Task: estimate the DFT-r2SCAN result for monoclinic Ta$_2$Ca$_2$O$_7$ (space group #14).
Answer: G 30 GPa and elastic modulus 81 GPa

Q: What does DFT-r2SCAN give for orthorhombic Mn$_2$Si (space group #62)?
A: The G is 73.8 GPa, the elastic modulus is 189 GPa, the ν is 0.28, the density is 6.17 g/cm3, the bulk modulus −V(∂P/∂V) is 140 GPa and the elastic anisotropy index Aᵁ is 1.3.
As measured, Mn2Si (phase not stated) has a density of 6.2 g/cm³ (288 K).

Q: What does DFT-r2SCAN give for Mg3ZrTi2N6 (space group C2/m)?
A: The G is 152 GPa, the elastic modulus is 366 GPa, the ν is 0.20, the density is 4.60 g/cm3, the bulk modulus −V(∂P/∂V) is 204 GPa and the elastic anisotropy index Aᵁ is 0.37.

Task: estimate the DFT-r2SCAN result for Nb2Cr3Al (space group R-3m).
Answer: G 94.2 GPa, elastic modulus 247 GPa, ν 0.31, density 7.23 g/cm3, bulk modulus −V(∂P/∂V) 214 GPa and elastic anisotropy index Aᵁ 0.29

Task: estimate the DFT-r2SCAN result for cubic Be$_3$ZnTe$_4$ (space group #215).
Answer: G 37 GPa and elastic modulus 90 GPa

Task: estimate the DFT-r2SCAN result for Tb3Cu4Ge4 (space group Immm).
Answer: G 73.9 GPa, elastic modulus 180 GPa, ν 0.22, density 8.80 g/cm3, bulk modulus −V(∂P/∂V) 108 GPa and elastic anisotropy index Aᵁ 0.11

Task: estimate the DFT-r2SCAN result for tetragonal RuGaSbO$_6$ (space group #102).
Answer: G 116 GPa, elastic modulus 298 GPa, ν 0.28, density 6.67 g/cm3, bulk modulus −V(∂P/∂V) 227 GPa and elastic anisotropy index Aᵁ 1.4

Task: estimate the DFT-r2SCAN result for Pd8Ge (space group I4/mmm).
Answer: G 30 GPa and elastic modulus 85 GPa

Task: estimate the r2SCAN+U result for monoclinic V$_2$Mg$_2$CuO$_8$ (space group #14).
Answer: G 61 GPa and elastic modulus 156 GPa

Task: estimate the DFT-r2SCAN result for PtCuGa4 (space group P4/mmm).
Answer: G 32 GPa and elastic modulus 87 GPa

Q: What does DFT-r2SCAN give for trigonal TiNiB$_6$N$_6$F$_6$ (space group #149)?
A: The G is 54 GPa and the elastic modulus is 132 GPa.

Q: What does DFT-r2SCAN give for tetragonal CoFe$_4$SiB$_2$ (space group #140)?
A: The G is 110 GPa and the elastic modulus is 281 GPa.

Q: What does DFT-r2SCAN give for La4Mg3Ge (space group P4/mmm)?
A: The G is 21.0 GPa, the elastic modulus is 53.4 GPa, the ν is 0.27, the density is 4.83 g/cm3, the bulk modulus −V(∂P/∂V) is 38.4 GPa and the elastic anisotropy index Aᵁ is 0.77.

Task: estimate the DFT-r2SCAN result for orthorhombic AlGd (space group #57).
Answer: G 42.1 GPa, elastic modulus 103 GPa, ν 0.23, density 6.33 g/cm3, bulk modulus −V(∂P/∂V) 62.2 GPa and elastic anisotropy index Aᵁ 0.07
In experiments on it, the density is 6.374 g/cm³ (rhombic, X-ray density).

Task: estimate the DFT-r2SCAN result for hexagonal InLa$_2$ (space group #187).
Answer: G 19.2 GPa, elastic modulus 49.8 GPa, ν 0.30, density 6.53 g/cm3, bulk modulus −V(∂P/∂V) 41.0 GPa and elastic anisotropy index Aᵁ 0.41

Q: What does DFT-r2SCAN give for rhombohedral VTiO$_3$ (space group #148)?
A: The G is 90 GPa and the elastic modulus is 236 GPa.

Task: estimate the DFT-r2SCAN result for monoclinic Cu$_3$Pd$_4$Sb$_2$ (space group #12).
Answer: G 35.1 GPa, elastic modulus 97.6 GPa, ν 0.39, density 10.4 g/cm3, bulk modulus −V(∂P/∂V) 146 GPa and elastic anisotropy index Aᵁ 0.89

Task: estimate the DFT-r2SCAN result for orthorhombic TaZrN$_3$ (space group #62).
Answer: G 127 GPa, elastic modulus 328 GPa, ν 0.29, density 9.72 g/cm3, bulk modulus −V(∂P/∂V) 260 GPa and elastic anisotropy index Aᵁ 0.38

Q: What does DFT-r2SCAN give for cubic Cu$_3$Se$_2$S$_2$ (space group #199)?
A: The G is 19 GPa and the elastic modulus is 52 GPa.

Q: What does r2SCAN+rVV10 give for hexagonal PtLuH (space group #194)?
A: The G is 46 GPa and the elastic modulus is 120 GPa.

Q: What does DFT-r2SCAN give for Gd2S3 (space group Pnma)?
A: The G is 39.7 GPa, the elastic modulus is 103 GPa, the ν is 0.29, the density is 6.13 g/cm3, the bulk modulus −V(∂P/∂V) is 81.5 GPa and the elastic anisotropy index Aᵁ is 0.26.
Experiment gives it a density of 6.187 g/cm³ (single crystal, X-ray).

Task: estimate the DFT-r2SCAN result for monoclinic CuPdY$_2$ (space group #11).
Answer: G 26.0 GPa, elastic modulus 70.5 GPa, ν 0.35, density 6.56 g/cm3, bulk modulus −V(∂P/∂V) 79.1 GPa and elastic anisotropy index Aᵁ 0.29

Task: estimate the DFT-r2SCAN result for tetragonal NiMn$_2$ (space group #141).
Answer: G 68.7 GPa, elastic modulus 173 GPa, ν 0.26, density 7.39 g/cm3, bulk modulus −V(∂P/∂V) 121 GPa and elastic anisotropy index Aᵁ 2.1

Task: estimate the DFT-r2SCAN result for LaAu4In2 (space group I4/mmm).
Answer: G 29.3 GPa, elastic modulus 80.4 GPa, ν 0.37, density 13 g/cm3, bulk modulus −V(∂P/∂V) 102 GPa and elastic anisotropy index Aᵁ 0.93